Within PET-OMat-S (machine-learned potential), PtNi3Cu2Al4 (P3m1) is found to have a unit cell volume (Z = 1) of 140.1 Å³ and a volume per atom of 14.01 Å³.